- ZrVO4 (C2/m): HSE06 computed smallest valence-to-conduction band separation at the same k-point 3.13 eV
- barium calcium zirconium oxide (BaCaZr$_{2}$O$_{6}$) (#44): r²SCAN NLO coefficient d$_{powder}$ 1.45 pm/V, d$_{max}$ for E(2ω) ∥ E(ω) 3.12 pm/V, nonlinear optical Miller delta δ$_{M}$ 0.037 pm/V
- Mg$_{3}$Pd$_{2}$PtIn$_{3}$ intermetallic (#189): r²SCAN shortest Mg–Pt bond length 2.66 Å, shortest Mg–Pd bond length 2.78 Å, shortest Pt–In bond length 2.88 Å
- cadmium phosphide (CdP$_{3}$) (#59): r²SCAN shortest P–P distance 2.19 Å, shortest Cd–P bond length 2.57 Å
- ScBaNaSi$_{2}$O$_{7}$ (#11): r2SCAN shifted to the HSE06 gap n(0) 1.71, ε$_{∞}$ 2.93, refractive index at a wavelength of 589 nm 1.73, long-wavelength Δn 0.028, birefringence value (Δn) at λ = 589 nm 0.030, constringence 54
- yttrium rhodium oxide (YRhO$_{3}$) (#62), (112) facet: r²SCAN surface IP 5.1 eV
- TiAl$_{3}$O$_{5}$N (#1): HSE06 computed smallest valence-to-conduction band separation at the same k-point 4.68 eV
- CaLa2Sn9 (P4/mmm): r²SCAN CIELAB lightness 89, CIELAB a* 1, CIELAB b* 4, C* 4
- Y$_{3}$ZnAl intermetallic (#63): r²SCAN C11 116 GPa, C12 45.7 GPa, C13 18.5 GPa, C22 79.4 GPa, C23 44.1 GPa, C33 111 GPa
- MgTi$_{2}$Pt$_{9}$ intermetallic (#123): HSE06 computed VBM–CBM gap 0.0 eV
- TaPt$_{5}$Cu$_{2}$ intermetallic (#139): r²SCAN C11 352 GPa, C12 178 GPa, C13 207 GPa, C33 277 GPa, C44 116 GPa, C66 120 GPa
- Ru4RhPt4 (I4/mmm): r²SCAN resistivity–mean free path product along the worst axis 8.51 ×10⁻¹⁶ Ω m²
- MoSi$_{2}$O$_{6}$ (#15), $\mathrm{Si_{Mo}}^{0}$ center, 36-atom cell: LDA mean density of states in a window of roughly ±0.4 eV centred on E$_{F}$ 0.239 states/eV per atom
- LaPdAuAg intermetallic (#160): r²SCAN lattice parameter along the a axis 4.651 Å, length of lattice vector c 14.29 Å, calculated density 10.24 g/cm³, average nearest-neighbor distance 2.831 Å
- LaNi$_{2}$Cu intermetallic (#166): r²SCAN ΔH$_{f}$ -0.2 eV per atom
- zirconium sulfide (ZrS$_{3}$) (#63), (170) facet, S termination above S, S, Zr, S and Zr, from the bulk band edges: r2SCAN+rVV10 E$_{vac}$ − E$_{CBM}$ 4.8 eV
- Ti2VRu3 (P4/mmm): r²SCAN optical dielectric constant (real part, 633 nm) 26, absorptive part ε$_{2}$ of the complex permittivity for 633 nm light 37
- Bi$_{15}$Po$_{2}$O$_{16}$Cl$_{15}$ (#99), (001) facet: r2SCAN+rVV10 E$_{surf}$ 0.3 J/m^2
- vanadium telluride (VTe$_{2}$) (#194): r2SCAN+rVV10 E$_{hull}$ 123 meV/atom, E$_{coh}$ 3.74 eV per atom, calculated density 6.60 g/cm³, ΔE$_{f}$ with SOC -0.420 eV per atom
- Cu$_{2}$GeTe$_{3}$ (#71): r²SCAN ΔH$_{f}$ 0.0 eV per atom [experiment: Cu2GeTe3 (phase not stated): formation enthalpy = -92 kJ/mol (298 K, EMF)]
- Ca$_{2}$Sb$_{2}$O$_{7}$ (#12): r2SCAN+D3(BJ) min. optical phonon freq. at Γ (imag. as negative) 81.22 cm^-1, ⟨ε$_{∞}$⟩ 3.118, zero-frequency electronic refractive index (directional average) 1.766
- calcium zinc oxide (CaZn$_{3}$O$_{4}$) (#115): MACE-MPA-0+D3(BJ) (machine-learned potential) cell volume per atom 13 Å3/atom
- Sc$_{2}$Ni intermetallic (#227): r²SCAN density of states at the Fermi level 0.83 per eV per atom
- WFeCo$_{2}$ intermetallic (#225): r²SCAN reflectivity at 450 nm 54 %, reflectivity at 550 nm 54 %, reflectivity at 633 nm 54 %, reflectivity at 650 nm 53 %